DFT results

Task: estimate the PET-MAD-S 1.6 (machine-learned potential) result for InBP2 (R3m).
Answer: unit cell volume (hexagonal axes) 217.9 Å³ and number of atoms in the cell 12

Q: What does MACE-MPA-0 (machine-learned potential) give for Zr2TaAuN (P4/mmm)?
A: The unit cell volume is 83.46 Å³ and the number of atoms in the cell is 5.

Q: What does OFR2 give for Ti2TaNi (P4/mmm)?
A: The unit cell volume is 61.13 Å³, the number of atoms in the cell is 4 and the volume per atom is 15.28 Å³.

Q: What does DFT-r2SCAN give for cubic Pb2ScNbO6 (Fm-3m)?
A: The unit cell volume (40 atoms) is 539.5 Å³.